Simulation summary

* Cl6 Ir1 K1 (space group C2/c, No. 15): r2SCAN+rVV10 conventional cell volume (32 atoms) 825.6 Å³, volume per atom 25.80 Å³
* C6H6N2O2 (space group Pna21, No. 33): r2SCAN+D3(BJ) conventional cell volume (Z = 4) 577.8 Å³
* mercury(II) sulfide (space group Pmmn, No. 59): Stillinger-Weber (force field) conventional cell volume 346.3 Å³, number of atoms in the cell 12
* Fe3Al (space group P63/mmc): PET-OMat-S (machine-learned potential) conventional cell volume (Z = 2) 96.92 Å³
* Bi2 Ga2 Te5 (space group P-3m1, No. 164): r2SCAN+rVV10 conventional cell volume 274.2 Å³, number of formula units Z 1
* K2 Te5 (space group C2/m, No. 12): DFT-r2SCAN conventional cell volume (Z = 2) 532.0 Å³
* B1 Ca2 H1 N2 (space group R-3m, No. 166): DFT-HSE06 conventional cell volume (hexagonal axes, Z = 3) 283.1 Å³
* Hf1 Se4 Te1 (space group P2/m, No. 10): r2SCAN+D4 conventional cell volume (6 atoms) 163.1 Å³, volume per atom 27.18 Å³
* Ge2 H2 S3 (space group R-3, No. 148): r2SCAN+D3(BJ) conventional cell volume (hexagonal axes) 1706 Å³, number of atoms in the cell 84
* Ag4 Ca1 Ni1 (space group P-6m2, No. 187): DFT-r2SCAN conventional cell volume 115.5 Å³, number of atoms in the cell 6
* Zr3MoHf2Ta2C4N4 (space group C2/m): DFT-PBEsol conventional cell volume 365.8 Å³, number of formula units Z 2, volume per atom 11.43 Å³
* Cd1 Mg4 S6 Zn1 (space group C2, No. 5): DFT-r2SCAN conventional cell volume 428.2 Å³, number of formula units Z 2
* Cs2SnBr2Cl4 (space group I4/mmm): r2SCAN+rVV10 conventional cell volume (Z = 2) 572.0 Å³, volume per atom 31.78 Å³
* Cd1 Cl3 Rb4 Sb1 (space group Pmn21, No. 31): DFT-HSE06 conventional cell volume (18 atoms) 690.1 Å³, volume per atom 38.34 Å³
* Pt1 S4 Se2 V2 (space group C2/m, No. 12): HSE06+D3(BJ) conventional cell volume (18 atoms) 304.1 Å³
* Pd1 Sn2 (space group Pnnm, No. 58): DFT (LDA) conventional cell volume (Z = 2) 131.1 Å³, volume per atom 21.85 Å³
* ordered Mg0.5Zn0.5Te (space group P-4m2, No. 115): DFT-PBE conventional cell volume (4 atoms) 127.9 Å³
* Ag1 Hg2 S1 Sc1 Se3 (space group Cm, No. 8): DFT-PBEsol conventional cell volume 428.1 Å³, number of atoms in the cell 16
* Ag2GaAlO4 (space group I-4): DFT-PBEsol conventional cell volume 207.3 Å³, number of formula units Z 2, volume per atom 12.96 Å³
* ordered Mg0.5Zn0.5O (space group P4/mmm, No. 123): SCAN+rVV10 conventional cell volume (4 atoms) 37.67 Å³
* Cu1 Ir1 Rh2 Y4 (space group P4/mmm, No. 123): DFT-r2SCAN conventional cell volume (Z = 1) 161.2 Å³, volume per atom 20.15 Å³
* Hf1 Se4 W1 (space group P3m1, No. 156): r2SCAN+rVV10 conventional cell volume (Z = 1) 138.4 Å³, volume per atom 23.07 Å³
* Mg2 Se4 Sn1 (space group Fd-3m, No. 227): DFT-r2SCAN conventional cell volume 1385 Å³, number of atoms in the cell 56, volume per atom 24.73 Å³
* Al3 As1 P2 (space group C222, No. 21): DFT (LDA) conventional cell volume 498.8 Å³, number of formula units Z 4
* Al2 Rh1 Zr1 (space group P4/mmm, No. 123): optB88-vdW conventional cell volume 66.71 Å³, number of formula units Z 1, volume per atom 16.68 Å³
* rock-salt scandium monophosphide (space group Fm-3m, No. 225): optB88-vdW conventional cell volume (Z = 4) 149.8 Å³
* C8H6N2O2Te4 (space group P-1): r2SCAN+D3(BJ) conventional cell volume (22 atoms) 319.4 Å³, volume per atom 14.52 Å³
* ordered Si0.5Ge0.5 (space group P63/mmc, No. 194): SCAN conventional cell volume 70.93 Å³, number of atoms in the cell 4
* Er5 In2 Sb2 (space group Cmce, No. 64): r2SCAN+rVV10 conventional cell volume (36 atoms) 976.3 Å³
* O1 S1 V1 (space group Pmn21, No. 31): DFT-PBEsol conventional cell volume (6 atoms) 78.71 Å³
* HfSiO4 (space group Pmmm): DFT-PBEsol conventional cell volume 124.1 Å³, number of atoms in the cell 12
* Au2 Cr1 O6 Pt1 (space group Pn-3, No. 201): r2SCAN+U conventional cell volume (40 atoms) 438.0 Å³